DFT results

| Compound | Symmetry | Theory | Result |
|---|---|---|---|
| Y2MgRu | No. 62 | DFT-r2SCAN | cell volume (16 atoms) 408.0 Å³; volume per atom 25.50 Å³ |
| BeTe | No. 36 | DFT (LDA) | cell volume (8 atoms) 171.3 Å³; volume per atom 21.42 Å³ |
| Cs2LiLuCl6 | Fm-3m | WC | cell volume (Z = 4) 1098 Å³ |
| Cd4Zn3Be13Te20 | No. 115 | r2SCAN+rVV10 | cell volume (Z = 1) 1018 Å³ |
| PtZn8 | No. 139 | SOGGA11 | cell volume 277.8 Å³; number of atoms in the cell 18; volume per atom 15.43 Å³ |
| La6PS5 | No. 12 | r2SCAN+rVV10 | cell volume (Z = 2) 615.4 Å³ |
| CuMg2AlSe4 | No. 82 | r2SCAN+rVV10 | cell volume (Z = 2) 377.9 Å³; volume per atom 23.62 Å³ |
| PbCd3Se3Te | No. 25 | DFT-PBEsol | cell volume (Z = 1) 257.0 Å³ |
| SrZnBiSb | No. 139 | PET-OMat-S (machine-learned potential) | cell volume (16 atoms) 467.0 Å³ |
| SnSiO4 | No. 109 | DFT-PBEsol | cell volume 240.5 Å³; number of formula units Z 4; volume per atom 10.02 Å³ |
| Ta3W | No. 166 | DFT-PBEsol | cell volume (hexagonal axes, 12 atoms) 204.6 Å³ |
| AgZn2AlO4 | No. 121 | r2SCAN+rVV10 | cell volume 191.9 Å³; number of formula units Z 2 |